r2SCAN+rVV10 run on La3Y2Bi3 (P63/mcm) finished: K_0 = 54 GPa
r2SCAN run on MnGe2 (I4/mcm) finished: K_0 = 89 GPa
r2SCAN run on ZnAlAsS (Pmn21, orthorhombic) finished: K_0 = 74 GPa
r2SCAN run on GdCo4Sn6 (I-42m, tetragonal) finished: K_0 = 111 GPa
r2SCAN+rVV10 run on Ge5Te6 (P-3m1, trigonal) finished: K_0 = 37 GPa
r2SCAN run on HfTa2C3 (Immm) finished: K_0 = 309 GPa
PBEsol run on AuAg4 (I4/m, tetragonal) finished: K_0 = 130 GPa
r2SCAN+U+rVV10 run on Na2VI4 (I41/amd, tetragonal) finished: K_0 = 18 GPa
r2SCAN run on CoPt5 (P4/mmm, tetragonal) finished: K_0 = 253 GPa
r2SCAN run on V8Ga (I4/mmm, tetragonal) finished: K_0 = 153 GPa
vdW-DF-cx run on AgInTe2 (R3m) finished: K_0 = 43 GPa [experimental value: AgInTe2 (chalcopyrite, I-42d): bulk modulus 29.6 GPa]
r2SCAN run on CuMg30AlO32 (P4/mmm, tetragonal) finished: K_0 = 168 GPa
r2SCAN run on CaAl5 (P6/mmm, hexagonal) finished: K_0 = 67 GPa
r2SCAN+rVV10 run on C9H11Cu2N15 (P-1) finished: K_0 = 20 GPa
MACE-MPA-0 (machine-learned potential) run on Ca2LaYGa4Ge4 (C2/m) finished: K_0 = 57 GPa
PBEsol run on BaTi2Bi2 (I4/mmm) finished: K_0 = 53 GPa
r2SCAN run on ZrZn2Ge (P4/mmm, tetragonal) finished: K_0 = 112 GPa
r2SCAN run on Li3BO3 (P21/c, monoclinic) finished: K_0 = 80 GPa
PBEsol run on RaMgBiH (P3m1, trigonal) finished: K_0 = 33 GPa
r2SCAN run on MnNi2Cu (P4/mmm) finished: K_0 = 174 GPa
r2SCAN run on Hf4AlSnC2 (P-6m2, hexagonal) finished: K_0 = 147 GPa
r2SCAN run on ordered ScIn0.2Ga0.8 (P4/mmm, tetragonal) finished: K_0 = 80 GPa
r2SCAN run on MnPt5 (Cmmm, orthorhombic) finished: K_0 = 239 GPa
r2SCAN+rVV10 run on Fe(SCN)2 (C2/m) finished: K_0 = 26 GPa
r2SCAN run on Mg2GeSiN4 (Pmn21) finished: K_0 = 174 GPa
r2SCAN run on CoNiCuGe2 (P3m1, trigonal) finished: K_0 = 160 GPa
r2SCAN run on TaPt6Zn (P4/mmm, tetragonal) finished: K_0 = 254 GPa
r2SCAN run on CrB-type HfAl (Cmcm) finished: K_0 = 124 GPa
r2SCAN run on B1 CaPo finished: K_0 = 36 GPa
SevenNet-l3i5 (machine-learned potential) run on ordered SrCaSi0.25Ge0.75 (I4mm, tetragonal) finished: K_0 = 32 GPa
r2SCAN run on CaIn5 (Immm, orthorhombic) finished: K_0 = 43 GPa
PBEsol run on BaPdO3 (P63mc, hexagonal) finished: K_0 = 69 GPa